DFT results

Calculations on a K-site vacancy in K2LiInAs2 [No. 64] (on the 8e position, fractional coordinates 0.25, 0.18, 0.25) with HSE06 hybrid DFT yield a transition level above valence band (0/-1) of 0.07 eV and a transition level below conduction band (0/-1) of 1.35 eV.
Calculations on interstitial N in amorphous La2O3 (mean over sites) with r2SCAN meta-GGA (remark: the same calculation in HSE06 failed its lab check; a learned potential made the glass) yield a transition level above valence band (+1/0) of 1.26 eV, a transition level above valence band (0/-1) of 1.53 eV, a transition level above valence band (-1/-2) of 2.32 eV, a transition level above valence band (-2/-3) of 1.68 eV, a transition level above valence band (+1/-1) of 1.40 eV and a transition level above valence band (-1/-3) of 2.00 eV.
With HSE06 hybrid DFT, we obtain for a P self-interstitial in cubic Mg3P2 (remark: further charges may be stable) a transition level above valence band (+3/0) of 0.75 eV, a transition level below conduction band (+3/0) of 1.50 eV, a transition level above valence band (0/-1) of 1.46 eV and a transition level below conduction band (0/-1) of 0.78 eV.
With HSE06 hybrid DFT, we obtain for Mg incorporated on the Sc sublattice in ScAlTeO6 [No. 163] (remark: further charges may be stable) a transition level above valence band (0/-1) of 0.79 eV and a transition level below conduction band (0/-1) of 4.50 eV.
With r2SCAN with HSE06 band edges, we obtain for Ge incorporated on the As sublattice in FeSi4As4 [No. 1] (crystallographic site 1a located at 0.33, 0.23, 0.77) (remark: further charges may be stable) a transition level above valence band (0/-1) of 0.84 eV and a transition level below conduction band (0/-1) of 0.90 eV.
Calculations on Si incorporated on the Ga sublattice in chalcopyrite AgGaSe2 with DD-RSH-CAM yield a transition level above valence band (+1/0) of 1.88 eV and a transition level below conduction band (+1/0) of 0.01 eV.
With HSE06 hybrid DFT, we obtain for Mg on Si's site next to a vacancy of Si in 4H-SiC [P63mc] (remark: Mg_Si–v_Si(0) can rearrange into a lower defect; Mg_Si–v_Si(-1) can rearrange into a lower defect; the host may rearrange around Mg_Si–v_Si(-1); Mg_Si–v_Si can rearrange into a lower defect) a transition level above valence band (0/-1) of 1.52 eV and a transition level below conduction band (0/-1) of 1.62 eV.
Calculations on Mn incorporated on the Ge site in glassy Ge33.33O66.67 (mean across sites) with HSE06 hybrid DFT (remark: this method failed its lab check; a learned potential made the glass) yield a transition level above valence band (+1/0) of 1.79 eV, a transition level below conduction band (+1/0) of 3.44 eV, a transition level above valence band (0/-1) of 3.04 eV, a transition level below conduction band (0/-1) of 2.19 eV, a transition level above valence band (-1/-2) of 4.93 eV and a transition level below conduction band (-1/-2) of 0.29 eV.
Calculations on Zr incorporated on the Ho sublattice in CsHoZnTe3 [No. 63] with HSE06 hybrid DFT (remark: 4f levels left out) yield a transition level above valence band (+1/0) of 1.14 eV, a transition level below conduction band (+1/0) of 0.93 eV, a transition level above valence band (0/-1) of 1.99 eV and a transition level below conduction band (0/-1) of 0.08 eV.
Calculations on Li on Ga's site next to Zn on Ga's site in β-Ga2O3 [C2/m] with HSE06 hybrid DFT (remark: the host may rearrange around Li_Ga–Zn_Ga(+1)) yield a transition level above valence band (+1/0) of 1.11 eV and a transition level below conduction band (+1/0) of 3.08 eV.
With r2SCAN+rVV10 with HSE06 band edges, we obtain for Bi on the S site in KBiS2 [No. 166] (remark: further charges may be stable) a transition level above valence band (+3/+1) of 0.89 eV, a transition level below conduction band (+3/+1) of 1.25 eV, a transition level above valence band (+1/0) of 0.95 eV, a transition level below conduction band (+1/0) of 1.19 eV, a transition level above valence band (0/-1) of 1.04 eV and a transition level below conduction band (0/-1) of 1.10 eV.
Calculations on a gallium–nitrogen divacancy in GaN with HSE06 hybrid DFT yield a transition level above valence band (+1/0) of 1.22 eV, a transition level below conduction band (+1/0) of 1.97 eV, a transition level above valence band (0/-1) of 1.53 eV, a transition level below conduction band (0/-1) of 1.67 eV, a transition level above valence band (-1/-2) of 1.83 eV and a transition level below conduction band (-1/-2) of 1.37 eV.
With DD-RSH-CAM, we obtain for a H interstitial defect in Ca5Ge3O11 [No. 2] a transition level above valence band (+1/-1) of 5.12 eV and a transition level below conduction band (+1/-1) of 2.03 eV.
Calculations on In on Zn's site in zinc-blende ZnSe [F-43m] with HSE06 hybrid DFT yield a transition level above valence band (+1/0) of 2.40 eV and a transition level below conduction band (+1/0) of 0.02 eV. In experiments on ZnSe (F-43m), the defect level below the conduction band is 28.2 meV, or 0.0282 eV (for In, donor, Zn site) and the defect level below the conduction band is 28.2 meV, or 0.0282 eV (for In, donor).
With r2SCAN with HSE06 band edges, we obtain for a Cu self-interstitial in chalcopyrite CuAlS2 [No. 122] (remark: further charges may be stable) a transition level above valence band (+1/-1) of 2.46 eV and a transition level below conduction band (+1/-1) of 0.69 eV.
Calculations on a Bi-site vacancy in BiSiSe3 [No. 148] with HSE06 hybrid DFT yield a transition level above valence band (-2/-3) of 0.20 eV and a transition level below conduction band (-2/-3) of 1.10 eV.
Calculations on O vacancy in amorphous Si2N2O (mean over sites) with r2SCAN meta-GGA (remark: the same calculation in HSE06 failed its lab check in oxides; a learned potential made the glass) yield a transition level above valence band (+1/0) of 0.19 eV.
Calculations on N on O's site in AgAsTeO6 [P-31c] with HSE06 hybrid DFT yield a transition level above valence band (0/-1) of 1.06 eV and a transition level below conduction band (0/-1) of 1.05 eV.
Calculations on a vanadium-site vacancy in zircon-type ScVO4 [No. 141] with r2SCAN with HSE06 band edges (remark: further charges may be stable) yield a transition level above valence band (+3/+2) of 0.78 eV, a transition level below conduction band (+3/+2) of 3.39 eV, a transition level above valence band (+2/+1) of 1.83 eV, a transition level below conduction band (+2/+1) of 2.34 eV, a transition level above valence band (+1/-1) of 2.47 eV and a transition level below conduction band (+1/-1) of 1.69 eV.
Calculations on S on the Sb site in Sb2S3 [No. 12] (Wyckoff site 4i, x = 0.13, y = 0, z = 0.49) with HSE06 hybrid DFT yield a transition level above valence band (+1/-1) of 0.68 eV and a transition level below conduction band (+1/-1) of 0.93 eV.
Calculations on Mg incorporated on the Ga sublattice in GaPSeS3 [No. 1] with DD-RSH-CAM (remark: further charges may be stable) yield a transition level above valence band (0/-1) of 0.73 eV and a transition level below conduction band (0/-1) of 2.94 eV.
With r2SCAN with HSE06 band edges, we obtain for C incorporated on the O sublattice in Li2Mg2(SO4)3 [No. 60] (Wyckoff 8d, x = 0.18, y = 0.17, z = 0.74) (remark: further charges may be stable) a transition level above valence band (+1/0) of 3.56 eV, a transition level below conduction band (+1/0) of 4.20 eV, a transition level above valence band (-1/-2) of 6.06 eV and a transition level below conduction band (-1/-2) of 1.71 eV.
Calculations on P incorporated on the N sublattice in SrSi6N8 [No. 44] (4c lattice site at (0.21, 0, 0.56) in reduced coordinates) with HSE06 hybrid DFT yield a transition level above valence band (+2/+1) of 0.31 eV, a transition level below conduction band (+2/+1) of 4.15 eV, a transition level above valence band (+1/0) of 0.97 eV and a transition level below conduction band (+1/0) of 3.48 eV.
Calculations on Ga incorporated on the Ti sublattice in baddeleyite TiO2 with r2SCAN with HSE06 band edges yield a transition level above valence band (+1/0) of 0.40 eV, a transition level below conduction band (+1/0) of 3.44 eV, a transition level above valence band (0/-1) of 0.44 eV and a transition level below conduction band (0/-1) of 3.40 eV.